At the DFT-r2SCAN level, ZnAgCu [C2/m] shows a λ at the reflectance dip of 440 nm and a reflectance R(λ_dip) of 49 %.